DFT results

r2SCAN+rVV10 gives trigonal InTe3 [P-3m1] an exfoliation energy (E_exf) of 16.1 meV/Å^2 and an exfoliation energy without dispersion correction of 3.5 meV/Å^2. HSE predicts that the (110) surface of VN [I41md] (7.5 Å film) has a surface ionization potential of 3.46 eV. r2SCAN+U predicts that CsCoPO4 [P21/c] has a number of electrons in occupied 2p states per O atom of 5.2 and an O 2p-band center vs. VBM (occupied states) of -3.42 eV. GGA-PBEsol gives monoclinic Li2SiSe3 [Cc] a compression modulus of 31 GPa. MACE-MPA-0 (machine-learned potential) gives orthorhombic Ge2Sn2SSe3 [Pmm2] (remark: without LO-TO splitting) a highest-frequency Γ mode without LO–TO splitting of 202 cm-1. r2SCAN, for the best-conducting or the mean polarisation gives tetragonal Cr8Re [I4/mmm] (remark: above a zero of ε1 at 0.58 eV that is too damped to count) a lowest plasmon energy ħω_p (highest-conductivity or averaged polarization) of 15.98 eV. r2SCAN with HSE06 band edges gives Ni_Co in hexagonal silver cobalt oxide (AgCoO2) [P6_3/mmc] a (+/0) thermodynamic transition level above the valence band edge of 1.27 eV, a (+/0) thermodynamic transition level below the conduction band edge of 1.49 eV, a (0/-) thermodynamic transition level above the valence band edge of 1.77 eV and a (0/-) thermodynamic transition level below the conduction band edge of 0.99 eV. PET-OMat-S (machine-learned potential) predicts that the (110) surface of tetragonal YSc2Al [P4mm] (7.0 Å film) has a surface energy σ of 0.98 J/m^2. PET-MAD-S 1.6+D3(BJ) (machine-learned potential) gives hexagonal ordered Mg0.5Zn0.5Se [P-6m2] (+3% uniaxial strain along [0001]) (remark: without LO-TO splitting) a highest-frequency Γ mode without LO–TO splitting of 333 cm-1. HSE gives the Sb 3d5/2 core level of stibnite Sb2S3 [Pnma] a core-level binding energy referenced to the VBM of 525.83 eV. r2SCAN+rVV10 predicts that monoclinic Mn3ZnS2Te2 [Pm] has a net magnetization of 0.00 μ_B/atom. GGA-PBEsol gives cubic TiPtZn2 [Fm-3m] a formation energy from the elements of -0.49 eV atom⁻¹. PET-OMat-S (machine-learned potential) gives neutral S_Hg (next to 4 S) in orthorhombic Cd5Hg2S6Se [Imm2] (28-atom cell, from the pure elements) (remark: doubtful: the cell, or its vacuum, may be too small for this result) a formation energy of 1.51 eV. r²SCAN predicts that rhombohedral TiTa3Cr8 [R3m] has a L* (CIELAB colour) of 85, a redness (a*) of -1, a b* value of 1 and a CIELAB chroma C* of 2. r²SCAN gives rhombohedral BaCaMg2In4 [R-3m] an average Bader charge of Ba of 1.25 e, an average Bader charge of Ca of 1.30 e, an average Bader charge of Mg of 1.39 e and an average Bader charge of In of -1.33 e. r²SCAN predicts that tetragonal Ba5Tm8Zn4O21 [I4/m] has an optical dielectric constant of 4.14, an ε_ion of 13.9, a refraction index of 2.04, a birefringence Δn of 0.003, a normal-incidence reflectivity from ε∞ of 0.116 and an αel of 63.6 Å³ per formula unit.